{"formula": "monoclinic MgZnCl4", "sg": "C2/m, No. 12", "case": "freestanding sheet, 1-layer slab", "xc": "PET-OMat-S+D3(BJ) (machine-learned potential)", "energy of cleavage [J/m²]": 0.20}
{"formula": "Ga3P2Sb", "sg": "P3m1", "case": "on the lattice of Ga3P2As", "xc": "DFT-PBEsol", "near-Fermi-level density of states (DOS, window half-width ≈ 0.2 eV) [states/eV per atom]": 0.050}
{"formula": "rhombohedral Ta3C2S2", "sg": "R-3m, No. 166", "xc": "DFT (r2SCAN)", "average volume per atom [Å^3/atom]": 15.0}
{"formula": "RbTaB6O12", "sg": "R-3c", "case": "gap: G0W0", "xc": "the Bethe-Salpeter equation (on r2SCAN's bands, from G0W0's gap)", "calculated first bright exciton energy (based on the G0W0 gap) [eV]": 5.86}